Calculations on Cd$_{3}$Hg$_{3}$Se$_{5}$Te (P3m1, #156) with MACE-MPA-0 (machine-learned potential) yield a lowest optical phonon at the zone centre (negative if imaginary) of 16.68 cm⁻¹.

Calculations on NbCo$_{4}$Al (F$\bar{4}$3m, #216) with r2SCAN yield a lowest optical phonon at the zone centre (negative if imaginary) of 26.31 cm⁻¹.

Calculations on NbW2Al5 (P4/mmm) with PBEsol yield a lowest optical phonon at the zone centre (negative if imaginary) of 86.57 cm⁻¹, a reflectance at 589 nm of 56.79 %, a refractive index at 589 nm of 4.136, an extinction coefficient at 589 nm of 3.451, a refractive index at 193 nm of 2.039 and an extinction coefficient at 193 nm of 2.836.

Calculations on C$_{2}$N$_{4}$O$_{4}$S$_{3}$ (C2/c, #15) (at a pressure of 1.5 GPa) with r2SCAN+D3(BJ) yield a lowest optical phonon at the zone centre (negative if imaginary) of 53.13 cm⁻¹.

Calculations on Mg2Ni (I4/mcm) with SevenNet-l3i5 (machine-learned potential) yield a lowest optical phonon at the zone centre (negative if imaginary) of 77.83 cm⁻¹.

With PBEsol, we obtain for SrCu$_{2}$Te$_{2}$ (I4/mmm, #139) a lowest optical phonon at the zone centre (negative if imaginary) of 35.08 cm⁻¹.

With r2SCAN, we obtain for Nb$_{3}$CrC$_{4}$ (Pm$\bar{3}$m, #221) (biaxially strained by +2% in the (001) plane) a lowest optical phonon at the zone centre (negative if imaginary) of 174.5 cm⁻¹.

Calculations on InAl$_{2}$B$_{2}$N$_{5}$ (Imm2, #44) with PET-OMat-S (machine-learned potential) yield a lowest optical phonon at the zone centre (negative if imaginary) of 132.4 cm⁻¹.